Calculated properties

According to HSE06, Ta2VCr (P4/mmm, tetragonal) has a conventional cell volume of 60.47 Å³ and a number of formula units Z of 1.

According to SevenNet-l3i5 (machine-learned potential), HfV3N2 (Amm2, orthorhombic) has a volume of the unit cell of 141.3 Å³, a number of formula units Z of 2 and a volume per atom of 11.78 Å³.

At the PET-OMat-S (machine-learned potential) level, FeHf2NbO8 (Cmm2, orthorhombic) shows a unit cell volume (Z = 2) of 292.1 Å³.

According to SCAN, diaspore (AlO(OH)) has a volume of the unit cell (Z = 4) of 116.8 Å³.

At the r²SCAN+D4 level, tetragonal EuVO4 (I41/amd, tetragonal) shows a unit cell volume of 331.7 Å³ and a number of formula units Z of 4.

At the r²SCAN+rVV10 level, ordered Sr0.5Ca0.5Cu2S2 (P2/m, monoclinic) shows a cell volume of 175.9 Å³ and a number of atoms in the cell of 10.

According to r2SCAN, ScPtAuAl (F-43m, cubic) has a volume of the unit cell of 268.4 Å³, a number of formula units Z of 4 and a volume per atom of 16.78 Å³.

At the r²SCAN+rVV10 level, LiHgZnInSe2S2 (P1, triclinic) shows a unit cell volume (Z = 1) of 191.0 Å³.

At the SG4 level, ReB3 (R-3m, rhombohedral) shows a unit cell volume (hexagonal axes) of 215.7 Å³ and a number of formula units Z of 6.

According to PET-MAD-S 1.6 (machine-learned potential), ScGaN2 (R-3m, rhombohedral) has a unit cell volume (hexagonal axes) of 247.3 Å³, a number of formula units Z of 6 and a volume per atom of 10.30 Å³.

According to PBEsol, MgLaIrGe2 (C2) has a unit cell volume of 586.3 Å³ and a number of formula units Z of 6.

According to SevenNet-0 (machine-learned potential), CaSn2 (R-3m) has a unit cell volume (hexagonal axes) of 283.5 Å³, a number of atoms in the cell of 9 and a volume per atom of 31.51 Å³.